Within r2SCAN+D3(BJ)-ATM, monoclinic TaSn2TiS8 (P2/m, #10) is found to have a volume of the conventional unit cell of 262.2 Å³, a number of formula units Z of 1 and a volume per atom of 21.85 Å³.
Within rigid-ion Morse (force field), body-centered tetragonal zinc oxide is found to have a volume of the conventional unit cell of 97.17 Å³, a number of atoms in the cell of 8 and a volume per atom of 12.15 Å³.
Within PET-OMAD-S+D3(BJ) (machine-learned potential), trigonal mercury telluride (HgTe) (P3221, #154) is found to have a cell volume V (6 atoms) of 165.8 Å³.
Within rev-vdW-DF2, GeTeS4 (P2/m) is found to have a volume of the conventional unit cell of 132.8 Å³ and a number of formula units Z of 1.
Within LDA, tetragonal Hf2CaBaO6 (I4mm, #107) is found to have a unit-cell volume (20 atoms) of 274.7 Å³.
Within PBEsol, trigonal CdZn2Mg3S3Se3 (P31m, #157) is found to have a unit cell volume (12 atoms) of 280.6 Å³ and a volume per atom of 23.39 Å³.
orthorhombic Ag2V2Hf (Cmcm, #63) was studied in HSE06, where its conventional cell volume (20 atoms) equals 339.1 Å³ and its volume per atom equals 16.95 Å³.
orthorhombic Ga2NP (Pmc21, #26) was studied in PBE, where its volume of the unit cell equals 128.0 Å³ and its number of formula units Z equals 2.
Within r2SCAN+rVV10, Cs2CuGaAs2 (P42/m) is found to have a unit cell volume (Z = 2) of 370.7 Å³.
Within HSE06, Ta4RuCo (I422) is found to have a volume of the unit cell of 193.6 Å³ and a number of atoms in the cell of 12.
tetragonal CoMnBaP2 (I-4m2, #119) was studied in r2SCAN, where its cell volume equals 179.4 Å³ and its number of atoms in the cell equals 10.
rhombohedral AgCl3 (R-3m, #166) was studied in GFN1-xTB (tight binding), where its unit cell volume (hexagonal axes) equals 311.3 Å³, its number of atoms in the cell equals 12 and its volume per atom equals 25.94 Å³.
monoclinic CaSrBr4 (P2/m, #10) was studied in HSE06+D3, where its unit cell volume (6 atoms) equals 215.7 Å³.
Within PBE, hexagonal Nb2CO (P-6m2, #187) is found to have a unit cell volume (Z = 1) of 45.48 Å³.
Within r2SCAN+U+rVV10, monoclinic CoRbCsCl4 (P21/m, #11) is found to have a unit cell volume of 427.8 Å³ and a number of atoms in the cell of 14.
monoclinic rubidium hydrosulfide (RbHS) (P21/m, #11) was studied in PBEsol+D3, where its cell volume equals 145.9 Å³, its number of formula units Z equals 2 and its volume per atom equals 24.32 Å³.
NbHfSe2Te2 (P2/m) was studied in rev-vdW-DF2, where its conventional cell volume equals 153.5 Å³ and its number of atoms in the cell equals 6.
monoclinic BiYK2Se4 (P2/m, #10) was studied in mBEEF, where its cell volume V (8 atoms) equals 241.8 Å³ and its volume per atom equals 30.23 Å³.
Within r2SCAN, rhombohedral barium nitride hydride (Ba2NH) (R-3m, #166) is found to have a cell volume (hexagonal axes, 12 atoms) of 288.1 Å³.
Mg2Sc2Cu (I4/mmm) was studied in SCAN+rVV10, where its unit-cell volume (10 atoms) equals 204.3 Å³.
tetragonal CdCa4O5 (I4/m, #87) was studied in HSEsol, where its unit cell volume (Z = 2) equals 264.2 Å³.
MnP-type RhSb was studied in r2SCAN, where its conventional cell volume (Z = 4) equals 149.0 Å³.
Within PBE, rhombohedral CrTiCN (R3m, #160) (remark: not the ground state) is found to have a unit-cell volume (hexagonal axes) of 111.9 Å³ and a number of formula units Z of 3.
orthorhombic AuTlS2 (Cmcm, #63) was studied in r2SCAN, where its volume of the unit cell equals 462.9 Å³, its number of formula units Z equals 4 and its volume per atom equals 28.93 Å³.
orthorhombic SnGe4 (Imma, #74) was studied in PET-OMat-S (machine-learned potential), where its cell volume equals 528.0 Å³ and its number of atoms in the cell equals 20.
Within PET-OMat-S (machine-learned potential), trigonal PdCo4Pt (P3m1, #156) is found to have a cell volume of 76.02 Å³, a number of atoms in the cell of 6 and a volume per atom of 12.67 Å³.
orthorhombic Bi2ZnCdBa (Cmc21, #36) was studied in MACE-MPA-0 (machine-learned potential), where its unit cell volume equals 654.0 Å³ and its number of formula units Z equals 4.
Within PBE+D3, B1 silver chloride is found to have a volume of the conventional unit cell (Z = 4) of 167.4 Å³.
Within PBE+U, orthorhombic Ni2TiNaF10 (Fdd2, #43) is found to have a unit cell volume (112 atoms) of 1534 Å³.
orthorhombic UAgCsTeS2 (Cmcm, #63) was studied in r2SCAN, where its cell volume equals 783.6 Å³ and its number of formula units Z equals 4.
cubic CsPbBr3 (Pm-3m) was studied in PET-OMAD-S (machine-learned potential), where its cell volume V equals 202.6 Å³ and its number of formula units Z equals 1.
Mo2SiO6 (P21) was studied in r2SCAN, where its unit cell volume (72 atoms) equals 832.3 Å³.